{"formula": "4H-silicon carbide", "sg": "P63mc, #186", "case": "interstitial F next to interstitial F (F_i–F_i)", "xc": "DFT-HSE06", "remark": "the host may rearrange around F_i–F_i(+2); shallow levels aren't counted", "max. stable charge state [e]": 2}
{"formula": "AuInSe2", "sg": "R3m", "xc": "PET-MAD-S 1.6 (machine-learned potential)", "lowest ω_opt(Γ) (< 0 if imaginary) [cm-1]": -36.81}